Simulation summary

- rhombohedral IrF3 (10-14)/orthorhombic Sr3SiO (100) junction: r2SCAN+rVV10 separation work 3.43 J/m^2, shortest interatomic distance across the interface 2.23 Å
- SrZrWO6 [P-31c]: r²SCAN average Bader volume of Sr 17.8 Å³, average Bader volume of Zr 10.2 Å³, average Bader volume of W 8.6 Å³, average Bader volume of O 15.8 Å³
- La2Mn2O7 [Fd-3m]: r2SCAN+U average Bader volume of La 17.1 Å³, average Bader volume of Mn 7.2 Å³, average Bader volume of O 12.5 Å³
- Li2MgHgN2 [R3m]: HSE06 calculated band gap 0.35 eV
- Ca3La2Pt4 [P21/c]: r²SCAN density of states at the Fermi level 0.35 per eV per atom
- Ti8Al3 [C2/m]: r²SCAN modulus of rigidity 64.0 GPa, elastic modulus 161 GPa, lateral contraction ratio ν 0.26, theoretical density 4.18 g/cc, inverse volume compressibility 111 GPa, universal anisotropy 1.4
- K2CrO3(SO4) [P2_1/c]: r²SCAN enthalpy of formation -1.93 eV per atom
- WMoSe3S [P3m1], at 600 kelvin: r2SCAN+rVV10 κL 22 W/mK, lattice thermal conductivity κl in the absence of isotopic disorder 24 W/mK, κph with boundary scattering for 100 nm grains 12 W/mK, lattice thermal diffusivity αL 11 mm²/s, isochoric heat capacity Cv 2.02 MJ/(m³ K), heat-capacity-weighted anharmonic linewidth (% of frequency) 0.53
- EuAg2Al3 [P6/mmm]: r²SCAN enthalpy of formation -0.35 eV per atom
- amorphous Si49Al34Mg17 oxide: r2SCAN+rVV10 (remark: a learned potential made the glass) mass per unit volume 2.67 g/cc
- Sr2ZnSbO6 [R-3]: r²SCAN principal EFG component Vzz at the O site 9.66 ×10²¹ V/m², asymmetry parameter of the electric field gradient at O 0.05, magnitude of the O quadrupole coupling constant 5.98 MHz, highest-frequency O NQR line 1.79 MHz
- Fm-3m CrN(100) on P3121 Te(10-10): r2SCAN+rVV10 separation work 0.70 J/m^2, shortest interatomic distance across the interface 2.52 Å, interfacial dipole shift -0.25 eV
- Nb3MoRu2 [Cmmm]: PBEsol enthalpy of formation -0.22 eV per atom
- ZrNb9 [P4/mmm]: PBEsol average DOS within approximately ±0.2 eV of the Fermi level 1.556 states/eV per atom
- LaTiRh [P4/nmm]: r²SCAN distance between the nearest titanium and rhodium atoms 2.55 Å, distance between the nearest lanthanum and rhodium atoms 2.92 Å
- HoAl3 [R-3m]: r²SCAN bulk modulus K 80 GPa